DFT (r2SCAN) gives Ac2MgMnS5 (#36) a hole mass (along b) of 5.3 m_e, a hole mass (along c) of 5.8 m_e and a hole mass (along a) of 7.6 m_e.

DFT (r2SCAN) predicts that Zr5Al3S (#193) has a net magnetic moment of 0.0 μB/atom.

HSE06 + SOC predicts that InCl (#63) has a undoped conductivity over relaxation time (900 K) of 0.0015 ×10¹⁸ per Ω m s.

DFT (r2SCAN) gives Mg2Hg2STe3 (#156) an elastic constant C44 of 10.94 GPa, a Poisson's ratio (Hill average) of 0.363, a longitudinal speed of sound in a polycrystal of 3.215 km/s, a transverse speed of sound in a polycrystal of 1.490 km/s and an elastic Debye temperature of 157.2 K.

HSEsol predicts that FeBe8Ge3Si4P16 (#82) (remark: the magnetic order is undecided) has a largest atomic moment of 3.48 μB, a magnetisation of 0.09 T and a lead of parallel spins over the best other order of 23 meV per magnetic atom.

DFT (r2SCAN) predicts that La3Pd2In9 (#71) has a volume of 25 Å³/atom.

r²SCAN+U predicts that Ra2CrPaO6 (Fm-3m) has an energy above hull of 0.0 meV/atom, a density of 9.13 g/cm³ and a formation energy with spin-orbit coupling of -3.282 eV/atom.

hybrid DFT (HSE06) gives Zr4CN3 (#221) a theoretical band gap of 0.0 eV.

DFT (r2SCAN) predicts that a self-trapped electron in InGa7O12 (P-1) (remark: no self-trapped carrier was found) has a trapping energy of 0.00 eV.

HSE06 + SOC predicts that holes in AgTeSe3 (C2/m) has a highest power factor over relaxation time (300 K) of 9.7 ×10¹⁰ W/(m K² s), a highest power factor over relaxation time (600 K) of 19 ×10¹⁰ W/(m K² s) and a highest power factor over relaxation time (900 K) of 21 ×10¹⁰ W/(m K² s).

DFT (r2SCAN) gives FeRu (#123) an interband ε2 (0.5 eV) of 81, an interband ε2 (0.75 eV) of 63, an interband ε2 (1 eV) of 55, an interband ε2 (1.25 eV) of 52, an interband ε2 (1.5 eV) of 46 and an interband ε2 (2 eV) of 35.

r²SCAN+rVV10 predicts that NaBiMnSe3 (#11) has a formation energy of -0.8 eV/atom.

HSE06 + SOC gives RuBr3 (Pmmn) a undoped Seebeck coefficient (600 K) of -589 μV/K and a undoped Seebeck coefficient (900 K) of -407 μV/K.

DFT (r2SCAN) predicts that VMn2Co3B3 (#51) has a volume of 9 Å³/atom.

r²SCAN+rVV10 predicts that CrAsSe4 (#12) (at 600 K) (remark: metallic, and in good metals electrons carry most of the heat; the lattice part leaves out scattering by electrons, so may be too high) has a lattice thermal conductivity (a) of 1.4 W/(m K), a lattice thermal conductivity (b) of 3.6 W/(m K) and a lattice thermal conductivity (c) of 4.7 W/(m K).

r²SCAN+U predicts that the tetragonal BiFeO3(2 1 2) surface (remark: may be polar) has a surface energy of 0.9 J/m2.